Computed values

We ran r2SCAN+rVV10 on As3KSn3 (Pnma) and found that its conventional cell volume (28 atoms) is 810.9 Å³.